With PBEsol, we obtain for Zr substituting for Ti in TiTaSi4 (F222) (1 in 6) an electronic DOS in a window of about ±0.4 eV centered on the Fermi energy of 0.271 states/eV per atom.
With mBJ, we obtain for antifluorite Li2Te (Fm-3m, No. 225) (+2.4% strain along [111], no Poisson relaxation) a calculated VBM–CBM gap of 3.36 eV.
With r2SCAN, we obtain for trigonal Li3Cu5S5 (P3m1, No. 156) a heat of formation of -0.66 eV atom⁻¹.
Calculations on rhombohedral ordered In0.5Ga0.5N (R3m, No. 160) (uniaxial [0001] strain of +3%) with PBEsol yield a bulk modulus B of 142 GPa.
Calculations on trigonal Pt2Al3 (P-3m1, No. 164) (10 GPa) with r2SCAN yield an out-of-plane (c-axis) ρλ product of 27.73 10⁻¹⁶ Ω m².
With r2SCAN, we obtain for hexagonal CsIr2In9 (P6/mmm, No. 191) a net magnetic moment μ of 0.00 μB/atom.
Calculations on cubic Zr3CdC (Pm-3m, No. 221) with r2SCAN yield a volumetric mass density of 6.95 g cm⁻³, an energy relative to competing phases of 4 meV/atom, a cohesive energy of 5.67 eV atom⁻¹ and a DOS at E_F of 0.50 per eV per atom.
With PET-OMat-S (machine-learned potential), we obtain for hexagonal FeSe a shear modulus (VRH average) of 19.39 GPa, a Young's modulus (Voigt–Reuss–Hill average) of 54.73 GPa, a C11 of 132.6 GPa, a C12 of 99.79 GPa, a C13 of 79.15 GPa and a C33 of 144.2 GPa.